When KScHf2O6 (space group I-42m) is calculated with LAK, the unit cell volume (Z = 2) is 255.3 Å³ and the volume per atom is 12.76 Å³.

We ran BEEF-vdW on U3RuRh2Sn3 (space group P-6) and found that its unit cell volume is 193.6 Å³, its number of formula units Z is 1 and its volume per atom is 21.52 Å³.

We ran r2SCAN on LaCuTa2O7Cl (space group P4/mmm) and found that its unit cell volume (12 atoms) is 175.6 Å³.

We ran r2SCAN+rVV10 on elpasolite K2NaScF6 (space group Fm-3m) and found that its unit cell volume (40 atoms) is 588.8 Å³.

When Ba2F3Cl (space group R3m) is calculated with SevenNet-0 (machine-learned potential), the unit cell volume (hexagonal axes, Z = 3) is 450.2 Å³.

We ran HSE06 on zircon-type scandium arsenate (space group I41/amd) and found that its unit cell volume (Z = 4) is 276.5 Å³ and its volume per atom is 11.52 Å³.

When Cd2Be3S3Se2 (space group Imm2) is calculated with PET-OMAD-S (machine-learned potential), the unit cell volume (Z = 2) is 380.3 Å³.

When Y2Pd5PtSi (space group Cm) is calculated with PBEsol, the unit cell volume is 307.5 Å³ and the number of formula units Z is 2.

When Mg4NiCu (space group I422) is calculated with r2SCAN, the unit cell volume is 207.0 Å³ and the number of atoms in the cell is 12.

When Au3TlTiS4 (space group P-43m) is calculated with vdW-DF-cx, the unit cell volume (9 atoms) is 217.7 Å³.

We ran MACE-MPA-0 (machine-learned potential) on MgBeZn2Te4 (space group P3m1) and found that its unit cell volume (Z = 1) is 234.4 Å³.

We ran r2SCAN+rVV10 on tristrontium dibismuthide (Sr3Bi2) (space group R-3) and found that its unit cell volume (hexagonal axes, 45 atoms) is 1787 Å³.

We ran r2SCAN on orthorhombic dimanganese boride (space group Fddd) and found that its unit cell volume (48 atoms) is 439.7 Å³ and its volume per atom is 9.160 Å³.

When Mg6PbO8 (space group Fm-3m) is calculated with HSE06, the unit cell volume (60 atoms) is 636.5 Å³.

We ran r2SCAN on CaNiPN (space group P4/nmm) and found that its unit cell volume (Z = 2) is 107.5 Å³ and its volume per atom is 13.44 Å³.

When LiGdCu8Mg2Si4Te4Se12 (space group Pm) is calculated with HSEsol, the unit cell volume (32 atoms) is 727.7 Å³.